YbRuRhGe2 (space group I-4m2) / r²SCAN / average net Bader charge per Yb atom 1.52 e / average net Bader charge per Ru atom -0.56 e / average net Bader charge per Rh atom -0.71 e / average net Bader charge per Ge atom -0.12 e
Sr2SiTe2S2 (space group P2_1/m, No. 11), at T = 300 K / r²SCAN+rVV10 / cubic anharmonic force as a percentage of the harmonic force at classical thermal displacements 18 / Γ_4ph as a percentage of Γ_total for heat-carrying phonons 12 / tunnelling contribution as a percentage of thermal conductivity 11
La3Ag2Sn4 (space group C2/m, No. 12) / r²SCAN (remark: metallic, and in good metals electrons carry most of the heat) / bulk-to-shear modulus ratio 1.93 / longitudinal sound velocity 3.86 km s⁻¹ / transverse sound velocity 2.14 km s⁻¹ / average sound speed v_avg 2.38 km s⁻¹ / Debye temp. 234 K / κ_min 0.50 W/m-K
MgCrPaO6 (space group C2) / HSE / calculated minimum vertical gap between the valence and conduction bands 2.30 eV / bandgap calculated with spin–orbit coupling (SOC) 2.03 eV
YCuOSe (space group P4/nmm, No. 129) / r²SCAN / one-dimensional √⟨u²⟩ for O at 0 K 5.3 pm / one-dimensional √⟨u²⟩ for O at 300 K 7.9 pm / one-dimensional √⟨u²⟩ for Cu at 0 K 5.8 pm / one-dimensional √⟨u²⟩ for Cu at 300 K 14.2 pm / one-dimensional √⟨u²⟩ for Se at 0 K 4.3 pm / one-dimensional √⟨u²⟩ for Se at 300 K 9.6 pm
Eu2BN2Cl (space group R-3m) / r²SCAN / E_form -1.69 eV per atom
MgZnGa (space group C2/m, No. 12) / r²SCAN / average QTAIM atomic volume of Mg 6.7 Å³ / average QTAIM atomic volume of Zn 21.2 Å³ / average QTAIM atomic volume of Ga 24.4 Å³
In2Te3 (space group Cc), (001) surface, ending in half a plane of In over Te and, on the other side, ending in half a plane of In over 2 Te / r²SCAN+rVV10 / mean surface excess energy per unit area 0.56 J m⁻² / average tensile surface stress (τ_11 + τ_22)/2 0.4 N/m
Ba2PdCu3Ge4 (space group P-4m2, No. 115) / r²SCAN / worst-axis resistivity scaling figure of merit ρ_0 × λ 49.3 ×10⁻¹⁶ Ω m²
CaAu4Ga2Sn (space group R-3m, No. 166) / r²SCAN / principal EFG component V_zz at the Ca site 0.22 ×10²¹ V/m² / η_Q(Ca) 0.00 / size of the Ca NMR quadrupolar coupling C_Q 0.214 MHz / max. NQR freq. (Ca) 0.046 MHz / principal EFG component V_zz at the Ga site 11.1 ×10²¹ V/m² / η_Q(Ga) 0.00
InGaO3 (space group R-3), at 600 K / r²SCAN / cutoff frequency for 50% of the phonon heat transport 65 cm-1 / cutoff frequency for 90% of the phonon heat transport 203 cm-1
AgIn3As2Te2 (space group P-4m2, No. 115), temperature: 300 / Boltzmann equation in the hybrid HSE06 / phonon ⟨Γ/ω⟩ at 300 K (HSE06, BTE) 2.42 % / relative weight of the Wigner coherence term in κ_lat at 300 K (BTE with the HSE06 hybrid functional) 2.42 %
Nb3Te2 (space group I4/mmm, No. 139) / PBEsol+SOC / ⟨v_F²⟩^(1/2) 0.53 ×10⁶ m/s / logarithmic average phonon frequency ω_log 15 meV / α²F(ω)/ω-weighted RMS phonon energy 18 meV / product λ⟨ω²⟩ of electron-phonon coupling strength and mean-square phonon energy 140 meV² / phonon energy at 50% of the integrated e-ph coupling strength λ 18 meV / energy of the highest-frequency phonon mode 33 meV
MgHg2 (space group I4/mmm, No. 139) / r²SCAN / ε_2^inter(0.5 eV) 50 / ε_2^inter(0.75 eV) 41 / ε_2^inter(1 eV) 50 / ε_2^inter(1.25 eV) 50 / ε_2^inter(1.5 eV) 47 / ε_2^inter(2 eV) 24
Pm-3m CsCl(110) on P-421m BaS3(100), fit 2 / r²SCAN+rVV10 / ideal work of separation 0.319 J m⁻² / shortest nearest-neighbor distance across the interface 3.11 Å / interface dipole -1.56 eV
titanium diarsenide (space group Pnnm, No. 58) / r²SCAN / area-averaged γ of the equilibrium crystal shape (ECS) 0.93 J m⁻² / dominant facet family's share of the equilibrium crystal shape (ECS) area 28 % / flatness of the Wulff polyhedron 1.11 / elongation of the equilibrium morphology 1.01 / Wulff shape sphericity Ψ 0.95 / formation energy of a 5-nanometer particle -0.569 eV per atom